When amorphous C43H32Si15B10 at 2.327 g/cm³ is calculated with r2SCAN+rVV10 (remark: a learned potential made the glass), the harmonic vibrational heat capacity per unit mass at 500 K is 1.40 J/(g K) and the harmonic vibrational heat capacity per unit mass at 600 K is 1.56 J/(g K).
When non-crystalline Ta$_{0.51}$Si$_{0.34}$Hf$_{0.15}$O$_{2.25}$ is calculated with r2SCAN+rVV10 (remark: a learned potential made the glass), the harmonic vibrational heat capacity per unit mass at 100 K is 0.145 J/(g K), the harmonic vibrational heat capacity per unit mass at 150 K is 0.213 J/(g K), the harmonic vibrational heat capacity per unit mass at 200 K is 0.266 J/(g K), the harmonic vibrational heat capacity per unit mass at 250 K is 0.309 J/(g K), the harmonic vibrational heat capacity per unit mass at room temperature is 0.342 J/(g K) and the harmonic vibrational heat capacity per unit mass at 400 K is 0.389 J/(g K).